Within SevenNet-l3i5 (machine-learned potential), As2 Cs2 Ga2 O1 in C2/m, #12 is found to have a volume of the unit cell (Z = 2) of 395.8 Å³ and a volume per atom of 28.27 Å³.